Calculated properties

La3S4 in I-43d
functional: optB86b-vdW
total magnetic moment per formula unit: 0.00 μB

LiBaYCd₃Sb₄ in P2₁/m
functional: r²SCAN
magnetic moment: 0.00 μB per formula unit